Compound & Space group & Functional & Result \\
\hline
KLiGe$_4$Si$_2$P$_6$ & Pm & r2SCAN & unit cell volume (14 atoms) 322.8 Å³ \\
CaNi$_9$O$_{10}$ & P4/mmm & r²SCAN+U+rVV10 & unit cell volume 190.4 Å³; number of atoms in the cell 20 \\
AuGaTe$_3$ & P$\bar{1}$ & PET-OMat-S (machine-learned potential) & volume of the conventional unit cell (10 atoms) 327.7 Å³ \\
TlCu2PdBr8 & P2/m & r²SCAN+rVV10 & volume of the unit cell (12 atoms) 321.2 Å³ \\
Ir$_3$Al & I4/mcm & MACE-MPA-0 (machine-learned potential) & volume of the conventional unit cell (16 atoms) 230.0 Å³ \\
pyrochlore-type lanthanum zirconate & - & MACE-MPA-0 (machine-learned potential) & conventional cell volume (Z = 8) 1289 Å³ \\
CdHg$_5$Te$_6$ & P1 & PBEsol & unit cell volume (Z = 1) 360.2 Å³; volume per atom 30.01 Å³ \\
Ga$_2$PAs & C2 & r2SCAN & conventional cell volume (8 atoms) 171.6 Å³ \\
Rb$_2$MgZn$_2$Si$_2$H$_{10}$ & P$\bar{1}$ & r2SCAN & unit cell volume 264.9 Å³; number of formula units Z 1 \\
Ta$_4$Ru$_3$Al & P4/mmm & LDA & cell volume 124.1 Å³; number of atoms in the cell 8 \\
KLiTe & P4/nmm & PET-OMat-S (machine-learned potential) & unit cell volume (6 atoms) 182.6 Å³ \\
K$_4$As$_2$Se$_5$ & P2$_1$/c & r2SCAN & cell volume V 1448 Å³; number of formula units Z 4 \\
Bi$_2$FeAlO$_6$ & P4/mmm & PBE & unit cell volume 111.7 Å³; number of formula units Z 1 \\
Sc4Ni3Ga & Im-3m & r2SCAN & cell volume (Z = 2) 262.1 Å³ \\
3R-calcium disilicide & - & rev-vdW-DF2 & unit cell volume (hexagonal axes, 9 atoms) 199.7 Å³; volume per atom 22.19 Å³ \\
Cu3VS3 & P1 & r²SCAN+rVV10 & unit cell volume (Z = 8) 910.6 Å³ \\
InGa4AlN6 & P3m1 & GFN1-xTB (tight binding) & cell volume (Z = 1) 162.3 Å³ \\
Mo3Sb7 & Im-3m & HSE06+D3 & unit-cell volume 828.0 Å³; number of atoms in the cell 40 \\
iron(III) selenate (Fe$_2$(SeO$_4$)$_3$) & P2$_1$/c & r²SCAN+U & volume of the conventional unit cell 920.7 Å³; number of atoms in the cell 68; volume per atom 13.54 Å³ \\
HfSnO$_4$ & P2/c & PBEsol & volume of the unit cell (12 atoms) 144.9 Å³ \\
La$_4$FeGa$_3$O$_{12}$ & R$\bar{3}$c & r²SCAN+U & unit cell volume (hexagonal axes, Z = 6) 1428 Å³ \\
YbMg8V3O12 & P-3m1 & r²SCAN+U & unit-cell volume 236.2 Å³; number of formula units Z 1 \\
cubic Laves phase TaCr$_2$ & - & PBE & unit cell volume (Z = 8) 334.3 Å³; volume per atom 13.93 Å³ \\
Al$_2$Si$_8$C$_7$N$_3$ & P$\bar{4}$m2 & r2SCAN & cell volume (20 atoms) 204.2 Å³ \\